Computed values

| Formula | Symmetry | Method | Remark | Net moment [μB per formula unit] |
|---|---|---|---|---|
| Y₂PI₂ | No. 166 | r²SCAN+rVV10 | - | 0.00 |
| rock-salt MnO | No. 225 | DFT-HSE06 | - | 0.00 |
| Cr2F7 | P-1 | DFT-r2SCAN | the magnetic order is undecided | 0.00 |
| CsTh₂P₃ | No. 164 | r²SCAN+rVV10 | - | 0.00 |
| Th₃PaO₈ | No. 65 | DFT-r2SCAN | - | 0.00 |
| InMnI₃ | No. 12 | optB88-vdW | not the ground state | 5.0 |
| Mg2AlTaO6 | R3 | DFT-HSE06 | - | 0.00 |
| RbLaSi₂Te₂O₁₂ | No. 147 | r²SCAN+rVV10 | - | 0.00 |
| Mo2Co2Ni | I4/mmm | DFT-PBEsol | another spin order may be lower | 2.69 |
| Mg3ZrO5 | P42/mmc | DFT-r2SCAN | - | 0.00 |
| Y₂Ni₂In | No. 65 | DFT-PBEsol | - | 0.00 |
| Lu₅Ni₂In₄ | No. 55 | DFT-PBE | - | 0.00 |
| Cs₂O | No. 164 | HSE06+D3 | - | 0.00 |
| LiMgTiSbO₆ | No. 146 | r²SCAN+U | - | 0.00 |
| TaFeNi2 | P4/mmm | DFT-r2SCAN | - | 0.93 |
| LiCuO₂ | No. 12 | r²SCAN+rVV10 | - | 0.00 |
| AgMnF₅ | No. 15 | r²SCAN+U | - | 3.00 |
| LuS₂ | No. 129 | r²SCAN+rVV10 | - | 0.00 |
| UTi | No. 51 | DFT-PBEsol | - | 0.00 |
| NaCaSbTe₃ | No. 8 | r²SCAN+rVV10 | - | 0.00 |
| CoPt₂Cu | No. 123 | HSE12s | other calculations of this phase find no net moment | 2.96 |
| ZnMnTe₂ | No. 47 | DFT-HSE06 | - | 0.00 |
| CdGeAsP | No. 24 | DFT-r2SCAN | - | 0.00 |
| KAgTe | No. 129 | DFT-r2SCAN | - | 0.00 |
| Zn4Ta2O9 | P-3c1 | DFT-HSE06 | - | 0.00 |
| C15 ScCo₂ | - | PBEsol+SOC | - | 1.29 |
| HfMoWTiO₈ | No. 47 | LAK | another spin order may be lower | 3.98 |
| Fe₃InSn₂ | No. 191 | DFT-PBEsol | - | 0.00 |
| Y₃GaO₆ | No. 206 | DFT-r2SCAN | - | 0.00 |
| HfMoSn₂Se₈ | No. 12 | DFT-HSE06 | another spin order may be lower | 1.89 |
| VBr₂ | No. 149 | r²SCAN+U | - | 1.00 |
| HfTa₇Ge₈As₇Se | No. 6 | DFT-r2SCAN | - | 0.00 |